1. AsSb2Se4 in R-3m, #166: TM electronic density of states near the Fermi level (within about 0.2 eV) 0.410 states/eV per atom
2. Ir2CdAl in P4/mmm, on the lattice of Ir2ZnAl: BLYP electronic density of states near the Fermi level (within about 0.2 eV) 0.294 states/eV per atom
3. Pd2NiRu5 in I4/mmm, #139: optB86b-vdW electronic density of states near the Fermi level (within about 0.2 eV) 1.425 states/eV per atom
4. HfFeGa5 in P4/mmm, -3.6% uniaxial strain along [100]: HSE06 hybrid DFT electronic density of states near the Fermi level (within about 0.2 eV) 0.236 states/eV per atom, strain energy 13.52 meV atom⁻¹, σ_uniaxial (tensile > 0) -7.908 GPa
5. PdCuSb2 in P-3m1, #164: vdW-DF2 electronic density of states near the Fermi level (within about 0.2 eV) 0.433 states/eV per atom
6. Fe6PtPdNi2 in P4mm, -3% biaxial strain in the (001) plane: DFT (PBEsol) electronic density of states near the Fermi level (within about 0.2 eV) 0.768 states/eV per atom, spin polarization ratio near the Fermi energy -51.93 %, highest spin moment of any atom 2.751 μB, strain energy 8.097 meV atom⁻¹, average in-plane normal stress (+ tensile, − compressive) -0.944 GPa
7. 4H-Ag in P63/mmc, +1% biaxial strain in the (0001) plane: DFT-LDA electronic density of states near the Fermi level (within about 0.2 eV) 0.268 states/eV per atom, average Fermi velocity 13.57 10⁵ m/s, average in-plane normal stress (+ tensile, − compressive) 1.993 GPa
8. Ti2ZrMoC4 in Pmmm, #47: DFT (PBEsol) electronic density of states near the Fermi level (within about 0.2 eV) 0.381 states/eV per atom, isotropic shear modulus μ (Hill approximation) 195.2 GPa, modulus of elasticity (Hill average) 475.3 GPa, Voigt-Reuss-Hill Poisson ratio ν_VRH 0.218, polycrystalline longitudinal sound velocity 9.151 km/s, speed of sound (shear waves, polycrystal) 5.497 km/s